Calculated properties

Within r²SCAN+rVV10, Cu2SnCl6 [R3] is found to have a theoretical energy band gap of 1.0 eV.

tetragonal VCo3Ni4 [I4/mmm, #139] was studied in DFT-r2SCAN, where its principal EFG component Vzz at the V site equals -0.17 ×10²¹ V/m², its V-site field-gradient asymmetry parameter equals 0.00, its magnitude of the V quadrupole coupling constant equals 0.210 MHz, its highest nuclear quadrupole resonance frequency of vanadium equals 0.045 MHz, its principal EFG component Vzz at the Ni site equals 1.28 ×10²¹ V/m² and its Ni-site field-gradient asymmetry parameter equals 0.94.